First-principles data

ZrPd$_{4}$As$_{2}$ (space group P4$_{2}$/mnm) / r2SCAN / energy above hull: 112 meV/atom / cohesive energy: 4.53 eV/atom / states at Fermi level: 0.76 per eV per atom / unenhanced Sommerfeld coefficient: 12.53 mJ/(mol K²) / density: 9.57 g/cm³
Eu3Ir4Ge4 (space group I-43m) / r2SCAN / energy above hull: 7 meV/atom / cohesive energy: 5.36 eV/atom / states at Fermi level: 0.76 per eV per atom / unenhanced Sommerfeld coefficient: 19.8 mJ/(mol K²) / density: 11.24 g/cm³ / formation energy with spin-orbit coupling: -0.757 eV/atom